First-principles data

r2SCAN+rVV10 on a learned potential's paths predicts that Ag diffusing interstitially in tetragonal AgMg2AlSe4 in No. 121 (ion charge: 1, path: the easiest that leads in all three directions) has a migration barrier in all three directions of 0.62 eV.